Q: What does r²SCAN give for ZrCu8In3 [R3m]?
A: The electrons per atom (filled shells, In 5p) is 2.6 and the band centre from the Fermi level (filled shells, In 5p) is -3.91 eV.

Task: estimate the r²SCAN result for Rb2Pt(IO3)6 [R-3].
Answer: electrons per atom (filled shells, Rb 4p) 6.0, band centre from the valence band top (filled shells, Rb 4p) -8.26 eV, electrons per atom (filled shells, Pt 5d) 7.6, band centre from the valence band top (filled shells, Pt 5d) -3.31 eV, electrons per atom (filled shells, I 5p) 2.3 and band centre from the valence band top (filled shells, I 5p) -5.20 eV

Task: estimate the r²SCAN result for Rb3Eu(BO3)2 [Pnnm].
Answer: electrons per atom (filled shells, B 2p) 1.1, band centre from the valence band top (filled shells, B 2p) -4.10 eV, electrons per atom (filled shells, O 2p) 5.0 and band centre from the valence band top (filled shells, O 2p) -2.50 eV

Q: What does r²SCAN give for Ho₆Ni₂Sn [Immm]?
A: The electrons per atom (filled shells, Ho 5d) is 2.1, the band centre from the Fermi level (filled shells, Ho 5d) is -1.71 eV, the electrons per atom (filled shells, Ni 3d) is 8.8, the band centre from the Fermi level (filled shells, Ni 3d) is -2.17 eV, the electrons per atom (filled shells, Sn 5s) is 1.4 and the band centre from the Fermi level (filled shells, Sn 5s) is -7.86 eV.